Simulation summary

Formula; Symmetry; Theory; Result
Rb2NaTlBr4; P2/m; r2SCAN+rVV10; "average partial charge on rubidium by Bader partitioning 0.83 e; average partial charge on sodium by Bader partitioning 0.89 e; average partial charge on thallium by Bader partitioning 0.65 e; average partial charge on bromine by Bader partitioning -0.80 e"
HfVMo; #74; r2SCAN meta-GGA; "average partial charge on hafnium by Bader partitioning 1.20 e; average partial charge on vanadium by Bader partitioning 0.09 e; average partial charge on molybdenum by Bader partitioning -1.30 e"
SrMg4Ag; #51; r2SCAN meta-GGA; "average partial charge on strontium by Bader partitioning 1.25 e; average partial charge on magnesium by Bader partitioning 0.63 e; average partial charge on silver by Bader partitioning -3.75 e"
Sr4N2AtBr; #166; r2SCAN+rVV10; "average partial charge on strontium by Bader partitioning 1.42 e; average partial charge on nitrogen by Bader partitioning -2.01 e; average partial charge on astatine by Bader partitioning -0.79 e; average partial charge on bromine by Bader partitioning -0.85 e"
LiEuBO3; C2/m; r2SCAN meta-GGA; "average partial charge on lithium by Bader partitioning 0.91 e; average partial charge on europium by Bader partitioning 1.59 e; average partial charge on boron by Bader partitioning 2.36 e; average partial charge on oxygen by Bader partitioning -1.62 e"
Ti4FeZn3; #123; r2SCAN meta-GGA; "average partial charge on titanium by Bader partitioning 1.15 e; average partial charge on iron by Bader partitioning -1.36 e; average partial charge on zinc by Bader partitioning -1.08 e"
LaMnGa3; I-4m2; r2SCAN meta-GGA; "average partial charge on lanthanum by Bader partitioning 1.44 e; average partial charge on manganese by Bader partitioning 0.33 e; average partial charge on gallium by Bader partitioning -0.59 e"
KBaNbS4; #62; r2SCAN+rVV10; "average partial charge on potassium by Bader partitioning 0.85 e; average partial charge on barium by Bader partitioning 1.53 e; average partial charge on niobium by Bader partitioning 1.91 e; average partial charge on sulfur by Bader partitioning -1.07 e"
HoNi2Si2; I4/mmm; r2SCAN meta-GGA; "average partial charge on holmium by Bader partitioning 1.65 e; average partial charge on nickel by Bader partitioning -0.61 e; average partial charge on silicon by Bader partitioning -0.21 e"
La8S11; #63; r2SCAN+rVV10; "average partial charge on lanthanum by Bader partitioning 1.85 e; average partial charge on sulfur by Bader partitioning -1.34 e"
K4Na2TeO6; #14; r2SCAN meta-GGA; "average partial charge on potassium by Bader partitioning 0.82 e; average partial charge on sodium by Bader partitioning 0.86 e; average partial charge on tellurium by Bader partitioning 3.27 e; average partial charge on oxygen by Bader partitioning -1.38 e"
Ba2HfO2S2; #139; r2SCAN meta-GGA; "average partial charge on barium by Bader partitioning 1.49 e; average partial charge on hafnium by Bader partitioning 2.53 e; average partial charge on oxygen by Bader partitioning -1.41 e; average partial charge on sulfur by Bader partitioning -1.35 e"